First-principles data

| Formula | Symmetry | Case | Theory | Remark | Magnetic moment [Bohr magnetons per atom] |
|---|---|---|---|---|---|
| monoclinic VLaOSe2 | C2/m, No. 12 | - | r²SCAN | - | 0.00 |
| Magnéli phase V5O9 | P-1 | - | r²SCAN | - | 0.50 |
| tetragonal CuO | P4_2/m, No. 84 | - | r²SCAN+U | - | 0.00 |
| CsGdZnPo3 | Cmcm | - | r²SCAN+rVV10 | - | 0.00 |
| BaRuF6 | R-3m | - | SOGGA | - | 0.25 |
| cubic Y6CaTe8 | Fm-3m, No. 225 | - | r²SCAN+rVV10 | - | 0.00 |
| rhombohedral OsCsF6 | R-3m, No. 166 | - | r²SCAN+SOC | - | 0.36 |
| cubic NiSiP | F-43m, No. 216 | lattice fixed to that of NiAlP | r²SCAN+rVV10 | - | 0.00 |
| tetragonal Sn5Co8Mn3Ba | P4/mmm, No. 123 | - | r²SCAN | the magnetic order is undecided | 0.00 |
| monoclinic NbPdCa2O6 | P2_1/m, No. 11 | - | r²SCAN | - | 0.00 |
| orthorhombic Rh3Co2V3 | Immm, No. 71 | - | r²SCAN | - | 0.09 |
| orthorhombic SnCdCu2Te2S2 | Fmm2, No. 42 | - | r²SCAN+rVV10 | - | 0.00 |
| Ni3Rh3Ir2 | C2/m | - | r²SCAN | - | 0.45 |
| cubic Ni7Li | Fm-3m, No. 225 | lattice fixed to that of PtNi7 | PBEsol+SOC | - | 0.48 |
| Lu2RuO5 | P21/c | - | r²SCAN | the magnetic order is undecided | 0.25 |
| trigonal OsHfAs | P31m, No. 157 | - | r²SCAN+rVV10 | - | 0.00 |
| monoclinic InBaF5 | P2_1/c, No. 14 | - | r²SCAN | - | 0.00 |
| tetragonal Zn2IrSb | P4_2nm, No. 102 | - | r²SCAN+rVV10 | - | 0.00 |
| Ti16N19 | Fmmm | - | r²SCAN | - | 0.00 |
| hexagonal Ga6YLu | P6_3/mmc, No. 194 | - | r²SCAN | - | 0.00 |
| orthorhombic MnTeO3 | Pnma, No. 62 | - | r²SCAN+U | - | 0.00 |
| monoclinic SnSc2Se5 | Cm, No. 8 | - | r²SCAN+rVV10 | - | 0.00 |
| Zr2Co3Al | P63/mmc | (10-10) surface, 4.4 Å film | PBEsol+SOC | - | 0.24 |
| double perovskite WCdSr2O6 | P2_1/c, No. 14 | - | r²SCAN | - | 0.00 |